Computed values

| Crystal | Space group | Theory | Linear dichroism of the O K edge [Mb] | Depth of the O K edge's first peak under the conduction band by the Bethe-Salpeter equation [eV] |
|---|---|---|---|---|
| hexagonal TaOCl3 | No. 176 | BSE on r2SCAN | 5.57 | 1.3 |